First-principles data

Crystal & Symmetry & System & Functional & Remark & Result \\
\hline
Be$_{5}$Zn & F$\bar{4}$3m, No. 216 & - & DFT-PBEsol & - & lowest Γ-point phonon frequency excluding acoustic modes (imaginary reported as negative) 235.0 1/cm; EPC constant λ 0.297; electron mean free path (EMFP) at 300 K 16.74 nm \\
FeNNb & P4/nmm, No. 129 & - & DFT (r2SCAN) & - & lightness (L*) 75; a* value 1; b* 0.00; CIELAB chroma C* 1 \\
KHgRhF6 & Imma & - & DFT (r2SCAN) & - & average Bader volume per K atom 24.1 Å³; average Bader volume per Hg atom 18.6 Å³; average Bader volume per Rh atom 12.1 Å³; average Bader volume per F atom 15.4 Å³ \\
CuRbS$_{3}$Zr & Cmcm, No. 63 & - & DFT (r2SCAN) & - & second-order elastic constant C$_{44}$ 15.4 GPa; second-order elastic constant C$_{55}$ 35.3 GPa; second-order elastic constant C$_{66}$ 22.0 GPa \\
ThCoSi3 & I4mm & - & DFT (r2SCAN) & - & interband ε$_{2}$ averaged over 800–2500 nm 31 \\
N$_{2}$SrZr & R$\bar{3}$m, No. 166 & - & DFT (r2SCAN) & without LO-TO splitting & highest Γ-point phonon frequency 598 1/cm \\
Ce$_{2}$K$_{3}$S$_{6}$Tm & C2/m, No. 12 & - & r2SCAN+rVV10 shifted to the HSE06 gap & - & static index of refraction (electronic only) 2.01; high-frequency dielectric constant ε$_{∞}$ 4.02; RI at 589 nm 2.06; optical birefringence (λ → ∞) 0.097; 589 nm birefringence 0.114; Abbe value 24 \\
C$_{6}$Cd$_{2}$N$_{6}$Ru & P$\bar{3}$1m, No. 162 & - & DFT (r2SCAN) & - & average net Bader charge per Cd atom 1.39 e; average net Bader charge per Ru atom 1.11 e; average net Bader charge per C atom 0.88 e; average net Bader charge per N atom -1.53 e \\
Sr4Bi2O & I4/mmm & O vacancy & hybrid DFT (HSE06) & further charges may be stable; By its imaginary polar vibration the perfect crystal would distort at 0 K, and these numbers are for the undistorted form & donor level (+/0) above E$_{v}$ 1.10 eV; donor ionization energy (+/0) 0.32 eV \\
GeLaRhSi$_{2}$ & I4mm, No. 107 & - & DFT (r2SCAN) & - & average Bader volume per La atom 20.9 Å³; average Bader volume per Rh atom 21.0 Å³; average Bader volume per Ge atom 19.6 Å³; average Bader volume per Si atom 15.9 Å³ \\
Cu$_{4}$Ga$_{2}$HfSc & P4/mmm, No. 123 & - & DFT-PBEsol & - & cell volume per atom 15.0 Å^3/atom \\
Mg$_{2}$N$_{2}$Sr & P$\bar{3}$m1, No. 164 & La-on-Sr substitution (LaSr), at the defect's most favorable μ limit & r2SCAN with HSE06 band edges & further charges may be stable & formation energy E$_{f}$ of the defect with charge +1 for a Fermi level at the top of the valence band -1.37 eV; formation energy E$_{f}$ of the defect with charge -1 for a Fermi level at the top of the valence band 4.68 eV; formation energy E$_{f}$ of the defect with charge -2 for a Fermi level at the top of the valence band 8.12 eV \\